Simulation summary

Compound  Space group  Method  Energy of formation [eV/atom]
Pb3BaSe4  Pm-3m  PET-OMAD-S (machine-learned potential)  -0.9
CuLi2P2  I-4m2  DFT (r2SCAN)  -0.5
Cd4Zr3Sc  I4/mmm  DFT-PBE  -0.1
Ni2OF3  Amm2  r²SCAN+U  -1.8